First-principles data

When IrPS [P213] is calculated with r²SCAN, the distance to the convex hull is 14 meV atom⁻¹, the cohesion energy is 5.36 eV per atom, the density ρ is 9.31 g/cm³ and the energy of formation including the spin-orbit interaction is -0.861 eV per atom. Experimentally, IrPS (pyrite type) has a density of 9.4 g/cm³ (298 K, X-ray density).
When Gd1 Li1 P2 S6 [#2] is calculated with r²SCAN, the electron density-of-states effective mass is 19 m₀, the effective density of states in the conduction band at 300 K is 2.1e+21 cm⁻³, the separation between the lowest conduction band and the next one of the same spin is 0.00 eV, the energy of the opposite-spin conduction band minimum above the CBM is 0.17 eV, the mh* is 2.2 m₀ and the hole density-of-states effective mass is 1.9 m₀.
When a missing W atom (VW) in Mg3 O6 W1 [#148] (Wyckoff site 3b, x = 0, y = 0, z = 0.5) is calculated with r2SCAN with HSE06 band edges, the (4-/5-) level relative to the valence band maximum is 3.39 eV, the (4-/5-) level's depth below the conduction band minimum is 1.42 eV, the (5-/6-) level relative to the valence band maximum is 4.01 eV and the (5-/6-) level's depth below the conduction band minimum is 0.80 eV.
When TaNi2Ru [I4/mmm] is calculated with r²SCAN, the density of states at the Fermi level is 0.41 per eV per atom.